First-principles data

Crystal	Symmetry	System	Functional	Remark	Result	observed
Sr2Pt3AgBi4	P-4m2	-	r2SCAN+rVV10	-	volume 25.7 Å^3/atom	-
tetragonal SnZnPdRh	I-4m2, no. 119	-	r2SCAN meta-GGA	-	C_abs/V of a small sphere in water (400–700 nm) 19 μm²/μm³; C_abs/V of a small sphere in water (700–1350 nm) 8.3 μm²/μm³	-
hexagonal close-packed magnesium	-	under biaxial strain of +3% in the (0001) plane	r2SCAN meta-GGA	doubtful: the k-mesh, or the interpolation on it, may be too coarse; without LO-TO splitting	highest optical phonon frequency at Γ 260 cm⁻¹	unstrained Mg (hcp, P63/mmc): highest zone-centre phonon 7.23 THz (290 K, Γ3+ mode, from force-constant fit to measured phonon data)
NiAs-type MgSe	P63/mmc	(10-12) surface	r2SCAN meta-GGA	-	surface energy σ 0.63 J/m2	-